{"formula": "tetragonal CaIr2Si2", "sg": "P4/nmm", "case": "iridium-193 Mössbauer spectra", "xc": "DFT-r2SCAN", "mean isomer shift against Ir metal [mm/s]": 0.80}